According to phonons alone in r²SCAN, at 300 K, trigonal Nb2TiC3 [P-3m1] (spin-orbit: if heavy) has a phonon contribution to the electrical resistivity at 300 K of 22.07 μΩ·cm and an electron mean free path λ at 300 K (r2SCAN, with any SOC correction) of 4.3 nm.
According to phonons alone in r²SCAN, at 300 K, Cu6ZnAl [Fm-3m] (spin-orbit: if heavy) has a phonon contribution to the electrical resistivity at 300 K of 3.94 μΩ·cm and an electron mean free path λ at 300 K (r2SCAN, with any SOC correction) of 20.7 nm.